First-principles data

When a (112̄0) slab of copper aluminum fluoride CuAlF₆ (No. 148) (slab thickness = 9.7 Å) is calculated with PBEsol, the largest local magnetic moment (spin contribution) is 1.091 Bohr magnetons.
We ran r²SCAN on a 2D sheet of gold cobalt fluoride AuCoF₆ (No. 2) (2 monolayers) and found that its largest local magnetic moment (spin contribution) is 3.010 Bohr magnetons.
When the barium iridium zinc oxide Ba₂IrZnO₆ (No. 225) is calculated with HSE06, the largest local magnetic moment (spin contribution) is 1.612 Bohr magnetons.
We ran GAM on the magnesium manganese oxide Mg₂MnO₃ (No. 12) and found that its largest local magnetic moment (spin contribution) is 4.502 Bohr magnetons.
We ran LDA+U on CoFCl (P21/m) (spins parallel) (remark: doubtful: the run may have ended in a false, metastable or unconverged electronic or spin state) and found that its largest local magnetic moment (spin contribution) is 2.529 Bohr magnetons.
When a (110) film of Cs2CrF6 (about 13 Å thick, with H for the outermost F) is calculated with HSE12, the largest local magnetic moment (spin contribution) is 1.767 Bohr magnetons.
We ran HSE06 on the silver neptunium oxide Ag₃NpO₄ (No. 69) and found that its largest local magnetic moment (spin contribution) is 1.750 Bohr magnetons.
We ran PBEsol on the (11-20) surface of KIrF6 (R-3m) (11.4 Å film) and found that its largest local magnetic moment (spin contribution) is 1.008 Bohr magnetons.
We ran r2SCAN+rVV10 on Co substituting for Mn (site 1 of 2) in BiInMn2O6 (R3) (1 in 8) and found that its largest local magnetic moment (spin contribution) is 3.832 Bohr magnetons.
When CmO₂ (No. 225) (-0.5% (111) biaxial strain) is calculated with PBEsol+U, the largest local magnetic moment (spin contribution) is 6.449 Bohr magnetons.
When MoBr4 (C2/m) (+1.6% uniaxial strain along [001]) is calculated with HSE06, the largest local magnetic moment (spin contribution) is 0.964 Bohr magnetons.
When the Co-Sn compound Co₇Sn (No. 225) is calculated with PBEsol, the largest local magnetic moment (spin contribution) is 1.680 Bohr magnetons, the νH is 0.322, the longitudinal sound velocity vl (polycrystalline) is 5.725 km/s, the isotropic aggregate VS is 2.933 km/s and the θD from the mean sound velocity is 434.1 K.
When MnGa₂SbO₈ (No. 65) is calculated with HSE03, the largest local magnetic moment (spin contribution) is 2.664 Bohr magnetons.
When Sr2ReCdO6 (Fm-3m) is calculated with r²SCAN (remark: doubtful), the largest local magnetic moment (spin contribution) is 0.457 Bohr magnetons.
We ran HSE06 on a (112̄0) slab of rubidium rhodium fluoride Rb₂RhF₆ (No. 164) (slab thickness = 11.8 Å) and found that its largest local magnetic moment (spin contribution) is 0.702 Bohr magnetons.
When NdCu₂BiO₂Se₂ (No. 99) is calculated with HISS, the largest local magnetic moment (spin contribution) is 2.961 Bohr magnetons.
When the scandium manganese vanadium oxide Sc₂MnVO₆ (No. 146) is calculated with r²SCAN, the largest local magnetic moment (spin contribution) is 4.004 Bohr magnetons.
When the magnesium vanadium oxide Mg₅VO₆ (No. 12) is calculated with MVS, the largest local magnetic moment (spin contribution) is 2.515 Bohr magnetons.
We ran PBE+U on GdMn5P3 (Cmcm) and found that its largest local magnetic moment (spin contribution) is 6.920 Bohr magnetons.
We ran MS2 on the manganese rhodium sulfide MnRh₂S₄ (No. 227) and found that its largest local magnetic moment (spin contribution) is 4.091 Bohr magnetons.